Calculated properties

crystal, symmetry, method, unit-cell volume (6 atoms) [Å³]
NiCuAl, P3m1, PBEsol, 71.78